Computed values

According to r²SCAN, Sc₂Ni [I4/mcm, No. 140] has a net moment per formula unit of 1.03 μB.